Mg16Cd7GeSe8S16 (Pm) was studied in HSEsol, where its net magnetic moment equals 0.00 μB per formula unit.

Within DFT (r2SCAN), CsCdH3 (Pm-3m) is found to have a net magnetic moment of 0.00 μB per formula unit.

Na3Ca2Th3F18 (Im-3m) was studied in r²SCAN+rVV10, where its net moment equals 0.00 μB/formula unit.

Co4Ni3 (Immm) was studied in r²SCAN+rVV10, where its magnetic moment equals 9.58 μB per formula unit.

TeI (R-3m) was studied in DFT (r2SCAN), where its magnetic moment equals 0.00 μB per formula unit.

Within DFT-PBE, Cr4Ti2Si5 (Ibam) is found to have a magnetic moment per formula unit of 0.00 μB.

Within r²SCAN+U, BiCrO3 (Cmcm) is found to have a net magnetic moment of 0.00 μB/formula unit.

Within DFT (r2SCAN), Fe5Co2Ni5 (C2/m) (remark: another spin order may be lower) is found to have a magnetic moment per formula unit of 21.49 μB.

Within DFT (r2SCAN), ScCuGe (Pnma) is found to have a net magnetic moment of 0.00 μB/formula unit.

Within DFT (r2SCAN), CsCu3Se2 (R-3m) is found to have a net magnetic moment of 0.00 μB/formula unit.

Within vdW-DF-C09, H12CuSiN2O6 (P-1) (remark: another spin order may be lower) is found to have a total spin moment per formula unit of 1.00 μB.

Rb3Fe4F13 (I4/mmm) was studied in DFT (r2SCAN), where its total magnetic moment per formula unit equals 0.00 μB.

Ca3PdPt2Cd3 (P-62m) was studied in DFT (r2SCAN), where its total magnetic moment equals 0.00 μB per formula unit.

Within hybrid DFT (HSE06), Sr5Ta4O15 (P-3m1) is found to have a total magnetic moment of 0.00 μB/formula unit.

Within DFT (r2SCAN), ZrCo5Si3 (P63/m) is found to have a total magnetic moment of 1.7 μB/formula unit.

ZnSnSbAs (Cc) was studied in r²SCAN+rVV10, where its net magnetic moment equals 0.00 μB per formula unit.

Within SCAN+rVV10, V2CrCo (P4/mmm) is found to have a magnetic moment per formula unit of 1.14 μB.

Within r²SCAN+rVV10, YAgTe2 (Cm) is found to have a magnetic moment of 0.00 μB per formula unit.

ZnHf(BO3)2 (R-3) was studied in DFT (r2SCAN), where its magnetic moment equals 0.00 μB per formula unit.

Within DFT (r2SCAN), Th4Os3 (I-43d) is found to have a total magnetic moment of 0.00 μB per formula unit.

Within DFT-PBE, AgInI4 (R3) is found to have a net moment of 0.00 μB/formula unit.

CsAuO2 (Cmcm) was studied in r²SCAN+rVV10, where its magnetic moment per formula unit equals 0.00 μB.

cochromite (CoCr2O4) was studied in r²SCAN+U, where its magnetic moment equals 3.00 μB/formula unit.

Zr2SnC MAX phase was studied in DFT (r2SCAN), where its magnetic moment equals 0.00 μB/formula unit.